r2SCAN predicts that a neutral C vacancy in Zr3V3C [Fd-3m] (C-rich) has a defect formation energy of 1.9 eV.